Calculated properties

| compound | symmetry | theory | remark | formation enthalpy [eV atom⁻¹] |
|---|---|---|---|---|
| ordered YAgSe0.25S0.75Te | Pm | HSE06 | - | -1.36 |
| Mo2O13P3 | P21/c | r2SCAN+U | - | -2.22 |
| Cu2In3Ti3 | P-62m | r2SCAN | doubtful | -0.20 |
| MgO6SnZr2 | R3 | r2SCAN+rVV10 | - | -2.98 |
| O4Tl3V | Imm2 | HSE06 | - | -1.54 |
| Be3CdTe7Zn3 | R3m | vdW-DF3-opt2 | doubtful: it includes the strain energy of another functional's geometry | -0.34 |
| AlPd3Sr3 | C2/m | r2SCAN | - | -0.64 |
| As5Ca3Cu6 | Pmmn | r2SCAN | - | -0.61 |
| Ca2O6VW | P21/c | r2SCAN+U | - | -2.85 |
| LaMg2Ni9 | R-3m | r2SCAN | - | -0.19 |
| MnNbO3 | P-1 | r2SCAN+U | - | -2.54 |
| Ba2SnO4 | P4/mmm | r2SCAN | - | -2.58 |
| AlMgPdZr | F-43m | PBEsol | - | -0.48 |
| CoS4Ti2 | C2/m | r2SCAN | - | -1.31 |
| AlTa2O6 | P42/mnm | r2SCAN+rVV10 | - | -3.12 |
| AlIr7 | Fm-3m | LAK | doubtful: it includes the strain energy of another functional's geometry | -0.24 |
| OSc2 | P63mc | HSE06 | - | -1.97 |
| Cu2O4SiZn | C2/m | vdW-DF | - | -1.56 |
| Ba2CeMnS5 | Cmc21 | r2SCAN+rVV10 | - | -2.06 |
| Bi3Cu2I2 | R-3m | vdW-DF-cx | - | 0.10 |
| Ti3Co2PtGe3 | R32 | PBEsol | - | -0.67 |
| Ag2Al2Be3Te8Zn | P1 | r2SCAN+rVV10 | - | -0.42 |
| ordered Mg0.5Zn0.5SiO3 | P3m1 | r2SCAN | - | -2.21 |
| Tl4BiF7 | C2/m | r2SCAN+rVV10 | - | -2.08 |
| MoSb2Ti5 | P-4m2 | LDA | - | -0.44 |
| SrCu2AlSe4 | I-42m | r2SCAN | - | -0.96 |
| HfS2Se4Sn2 | P3m1 | rVV10 | - | -0.72 |
| PtS6SnZr | P3m1 | rVV10 | - | -0.88 |
| Na3Mg(CO3)2Cl | Fd-3 | r2SCAN | - | -2.05 |
| Ir2O6Si | P21 | r2SCAN | - | -1.56 |
| Rb5Li6B11O22 | C2 | vdW-DF2 | - | -2.57 |
| C2N2VZr3 | P-6m2 | LDA | - | -1.34 |